Calculated properties

tetragonal InCo4Y2Ge3 in No. 115 / DFT (r2SCAN) / orbital-resolved DOS at EF for Y 4d (eV⁻¹ per Y atom) 0.51 / orbital-resolved DOS at EF for Co 3d (eV⁻¹ per Co atom) 0.73 / orbital-resolved DOS at EF for In 5s (eV⁻¹ per In atom) 0.031 / orbital-resolved DOS at EF for In 5p (eV⁻¹ per In atom) 0.25 / orbital-resolved DOS at EF for Ge 4s (eV⁻¹ per Ge atom) 0.024 / orbital-resolved DOS at EF for Ge 4p (eV⁻¹ per Ge atom) 0.28
orthorhombic PtMo12Si3 in No. 47 / DFT (r2SCAN) / orbital-resolved DOS at EF for Mo 4d (eV⁻¹ per Mo atom) 0.49 / orbital-resolved DOS at EF for Pt 5d (eV⁻¹ per Pt atom) 0.39 / orbital-resolved DOS at EF for Si 3p (eV⁻¹ per Si atom) 0.11
orthorhombic Ir2Ni4Sr3As6 in No. 71 / DFT (r2SCAN) / orbital-resolved DOS at EF for Sr 4d (eV⁻¹ per Sr atom) 0.39 / orbital-resolved DOS at EF for Ni 3d (eV⁻¹ per Ni atom) 0.53 / orbital-resolved DOS at EF for Ir 5d (eV⁻¹ per Ir atom) 0.67 / orbital-resolved DOS at EF for As 4s (eV⁻¹ per As atom) 0.025 / orbital-resolved DOS at EF for As 4p (eV⁻¹ per As atom) 0.34
hexagonal Sc10As3Se3 in No. 189 / DFT (r2SCAN) / orbital-resolved DOS at EF for Sc 3d (eV⁻¹ per Sc atom) 0.65 / orbital-resolved DOS at EF for As 4s (eV⁻¹ per As atom) 0.003 / orbital-resolved DOS at EF for As 4p (eV⁻¹ per As atom) 0.055 / orbital-resolved DOS at EF for Se 4p (eV⁻¹ per Se atom) 0.050